Calculated properties

When F on Cl's site in C14H14Cl2N4Zn (space group P21) (site 2a at 0.08 0.18 0.37, in equilibrium with the phases into which the crystal would decompose) is calculated with r2SCAN+rVV10 with HSE06 band edges, the formation energy with Fermi level at valence band top (charge 0) is 0.28 eV.
When monoclinic Na₂MnHfTe₄ (space group No. 10) is calculated with r2SCAN+rVV10, the electron density of states mass is 1.4 m_e, the effective density of conduction states at 300 K is 4e+19 per cm³, the distance to the next conduction band of its spin is 0.38 eV, the hole mass is 0.64 m_e, the hole density of states mass is 1.3 m_e and the effective density of valence states at 300 K is 3.6e+19 per cm³.
We ran r2SCAN+rVV10 with HSE06 band edges on a Zr-on-Pa substitution in monoclinic K₃PaSn₂S₆ (space group No. 12) (at the chemical potential limit most favorable to the defect) and found that its formation energy with Fermi level in mid gap is -0.09 eV.
When BaTaO3 (space group Pm-3m) is calculated with r2SCAN, the mean interband ε2 from 800 to 2500 nm is 0.22.
When CdSe (space group R3m) (on the lattice of CdS) is calculated with PBEsol (remark: doubtful), the mean electronic relative permittivity is 7.569 and the long-wavelength refractive index (mean over directions) is 2.751. Experimentally, unstrained CdSe (P63mc) has an electronic permittivity of 6.4. Experimentally, unstrained CdSe (wurtzite, P63mc) has a refractive index of 2.55 (at 860 nm).
When rhombohedral SrNi(SeO₄)₂ (space group No. 148) is calculated with HSE06, the electronic permittivity is 3.14, the refractive index is 1.77, the birefringence is 0.049, the reflectance below the gap is 0.077 and the electronic polarisability is 15.1 Å³ per formula unit.
We ran r2SCAN+rVV10 on amorphous Al70Hf23Nb7 oxide (remark: a learned potential made the glass; this method failed its lab check; its conductivities tend to be low) and found that its Allen-Feldman thermal conductivity (100 K) is 0.414 W/(m K), its Allen-Feldman thermal conductivity (150 K) is 0.650 W/(m K), its Allen-Feldman thermal conductivity (200 K) is 0.839 W/(m K), its Allen-Feldman thermal conductivity (250 K) is 0.982 W/(m K), its Allen-Feldman thermal conductivity (400 K) is 1.23 W/(m K) and its Allen-Feldman thermal conductivity (500 K) is 1.31 W/(m K).
We ran r2SCAN+rVV10 on orthorhombic YInTe₃ (space group No. 36) and found that its net magnetic moment is 0.00 μB per atom.